Computed values

Crystal; Space group; Functional; Remark; Total spin moment per formula unit [μB]
plutonium monosilicide (PuSi); Fm-3m, cubic; GAM; not the ground state; 5.72
CrRh2; I4/mmm, tetragonal; r2SCAN; -; 0.00
LaFeRhGe4; Pnma, orthorhombic; PBE; -; 0.00
NaMn2Al5O12; Pbam, orthorhombic; r2SCAN+U; -; 0.00
Cu3GaO6; C2/m, monoclinic; r2SCAN; -; 0.00
CrPt2; Immm, orthorhombic; r2SCAN; -; 0.00
tetragonal CsAgCl2; -; r2SCAN; -; 0.00
BaMn2SbAs; I4mm, tetragonal; PBEsol; not the ground state; 4.12